First-principles data

PET-OMat-S (machine-learned potential) gives Rh2Ni3 [I4/mmm] a bulk modulus of 210 GPa.

hybrid DFT (HSE06) gives GaK3S3 [P21/c, no. 14] a calculated least direct gap of 4.12 eV and a calculated band gap with spin-orbit coupling of 4.01 eV.

r2SCAN+rVV10 with HSE06 band edges gives tetragonal PbTiO3(210)/cubic GeTe(100) a valence offset (film less substrate) of -2.51 eV and a conduction offset (film less substrate) of 0.06 eV.

SOGGA gives Ga2In3P2Sb3 [R3m, no. 160] a formation energy of -0.03 eV per atom.

r2SCAN shifted to the HSE06 gap predicts that BiSO4F [Pnma, no. 62] has a refractive index at long wavelengths of 1.80, an electronic permittivity of 3.23, a refractive index at 589 nm of 1.83, a birefringence at long wavelengths of 0.009, a birefringence at 589 nm of 0.011 and a Abbe number of 38.

r2SCAN+SOC predicts that mobile holes (h⁺) in huntite-type ErAl3B4O12 (remark: The holes are so heavy that they may hop rather than move in bands, which the calculation assumes) has a Seebeck coefficient at 900 K (doping 1e+18 per cm³) of 966 μV/K, a Seebeck coefficient at 900 K (doping 1e+19 per cm³) of 768 μV/K, a Seebeck coefficient at 900 K (doping 1e+20 per cm³) of 569 μV/K and a Seebeck coefficient at 900 K (doping 1e+21 per cm³) of 373 μV/K.

DFT (r2SCAN) predicts that Ga3ZrY [Cmcm, no. 63] has an electrons per atom (filled shells, Y 4d) of 2.0, a band centre from the Fermi level (filled shells, Y 4d) of -2.10 eV, an electrons per atom (filled shells, Zr 4d) of 3.0, a band centre from the Fermi level (filled shells, Zr 4d) of -1.54 eV, an electrons per atom (filled shells, Ga 4s) of 1.0 and a band centre from the Fermi level (filled shells, Ga 4s) of -7.02 eV.

DFT (r2SCAN) gives Sc substituting for Ni in ilmenite NiTiO3 [R-3] (12.5% Sc) (remark: not the ground state) a lattice constant a of 5.040 Å, a lattice constant c of 13.83 Å, a mean distance from the doped site to its 6 nearest neighbours of 2.103 Å and a change in volume per atom of 1.401 %.

When unstrained MgF2 (P42/mnm) is measured, the optical gap is 11.8 eV (single crystal). QSGW predicts that rutile MgF2 (biaxially strained by +2% in the (110) plane) has a calculated smallest direct gap of 13.53 eV.

r2SCAN+rVV10 predicts that the (-1 1 1) face of C13H13AgN4O3S [P-1, no. 2] (half a layer of H termination above CH) has a calculated gap at face of 1.85 eV.

DFT (r2SCAN) predicts that the (001) surface of Zn8In8SbP7S8 [P1] has a surface energy of 0.61 J/m².

SOGGA gives FeMnNb [Imma, no. 74] (uniaxial strain ε = +2% along [100]) a density of states within about 0.2 eV of the Fermi level of 1.328 states/eV per atom.